Computed values

MoCl₃ (Pm-3m) by r²SCAN+U+rVV10 => density 2.84 g/cm³ [measured: MoCl3 (monoclinic): density 3.74 g/cm³ (298 K)]
filled skutterudite Fe₄NpP₁₂ by r2SCAN meta-GGA => density 5.95 g/cm³, energy above competing phases -46 meV/atom, cohesive energy 4.31 eV/atom